ZnSnN$_{2}$ (space group Pmc2$_{1}$), temperature: 50 by PET-MAD, anharmonic (SCPH), on a structure that the potential relaxed and DFT didn't → vibrational entropy at 50 K from SCPH with a machine-learning potential 5.2 J/(mol K), SCPH stabilisation temperature with a machine-learned force field 0.0 K